Computed values

| Formula | Method | Remark | Result | measured |
|---|---|---|---|---|
| cubic gallium arsenide (100) deposited on cubic zinc selenide (100), fit 2 | HSE06 | this method missed its lab check | conduction band offset Ec(GaAs) − Ec(ZnSe) -0.43 eV | the interface of GaAs with ZnSe: conduction band offset = 0.05 eV (ZnSe's edge is the higher, (100) face, crystalline ZnSe on GaAs(100), photoemission) |
| B3 beryllium telluride (110) deposited on tetragonal copper indium sulfide (110) | r²SCAN+rVV10 with dielectric-dependent hybrid r²SCAN band edges | this method missed its lab check | conduction band offset Ec(BeTe) − Ec(CuInS2) 1.86 eV | - |
| cubic gallium arsenide (110) deposited on cubic aluminum phosphide (110) | r²SCAN+rVV10 | this method missed its lab check | conduction band offset Ec(GaAs) − Ec(AlP) 0.08 eV | - |
| I-42d CuGaSe2(110) on F-43m ZnS(110) | r²SCAN+rVV10 | this method missed its lab check | conduction band offset Ec(CuGaSe2) − Ec(ZnS) -0.72 eV | - |